Simulation summary

r²SCAN run on thortveitite-type Sc2Ge2O7 [C2/m], (110) surface finished: surface energy = 0.97 J/m²
r²SCAN run on Fe1 S6 Ti3 [P-31c] finished: mean Bader basin volume (Fe) = 10.4 Å³, mean Bader basin volume (Ti) = 9.1 Å³, mean Bader basin volume (S) = 23.7 Å³